Calculated properties

hexagonal HoGa2 (holmium digallide) in P6/mmm, element: Ga | r2SCAN, harmonic | lowest optical phonon frequency ω_opt(Γ) in r2SCAN (< 0 if imaginary) 36 cm-1 | highest zone-centre mode frequency from r²SCAN, neglecting LO–TO splitting 280 cm-1 | lowest r2SCAN phonon frequency at zone-boundary points q = G/2 (negative if imaginary) 47 cm-1 | max. imag. phonon freq. (r2SCAN, listed as negative, 0 if none) 0 cm-1 | ω_max (r2SCAN) 285 cm-1 | centre of gravity of the r²SCAN vibrational density of states 138 cm-1
tetragonal BaRu2P2 in I4/mmm | r2SCAN | bulk modulus 98 GPa
orthorhombic VNi2Si3 in Ibam | rSCAN (remark: doubtful: it includes the strain energy of another functional's geometry) | total-energy difference E − E(ordered P-4m2) 85.87 meV per atom
hexagonal boron nitride, complex formed by C at the N position and a missing B atom (CN–VB) | r2SCAN (remark: C_N–v_B can rearrange into a lower defect; v_B can rearrange into a lower defect) | complex binding energy for C_N^× + V_B′ → (C_N–V_B)′ (positive means attraction) 1.21 eV | complex binding energy for C_N′ + V_B′ → (C_N–V_B)′′ (positive means attraction) 0.15 eV
tetragonal Ca2SnAs2 in P4/mbm | r2SCAN+rVV10 | reflectance trough wavelength 580 nm | reflectance at the dip 38 %
L12 Fe3Ge, under biaxial strain of +1.6% in the (001) plane | PBEsol+DMFT | max. long-lived d moment (PM state) 1.963 μB | max. instantaneous d moment 2.408 μB
monoclinic Y3BiO3 in C2/m, Bi on the O site (BiO), most favourable growth environment for this defect, position 4i, (x, y, z) = (0.06, 0, 0.19) | r2SCAN with HSE06 band edges (remark: further charges may be stable) | formation energy (E_F = E_g/2) 2.26 eV
Sr2P6O17 in P21 | r2SCAN | band center of the strongest IR absorption 931 cm-1 | intensity of the strongest IR band 1436 km/mol | total infrared absorption intensity 17534 km/mol | frequency of the highest polar LO mode 1385 cm-1
cubic zirconium monophosphide | r2SCAN | interband ε_2 at 0.5 eV 29 | interband ε_2 at 0.75 eV 16 | interband ε_2 at 1 eV 12 | interband ε_2 at 1.25 eV 10 | interband ε_2 at 1.5 eV 7.5 | interband ε_2 at 2 eV 6.5
tetragonal LuScAs2O8 in I-4m2 | PBEsol | lowest ω_opt(Γ) (< 0 if imaginary) 84.20 cm-1 | average high-frequency dielectric constant 3.972 | mean long-wavelength refractive index 1.993 | birefringence (n_e − n_o) 0.159
Fe-B-Mo glass (26 at.% B and 12 at.% Mo, balance Fe) | r2SCAN (remark: a learned potential made the glass) | material density 7.62 g cm⁻³
cubic ZrRhZnIn in F-43m | r2SCAN | average volume per atom 17 A^3/atom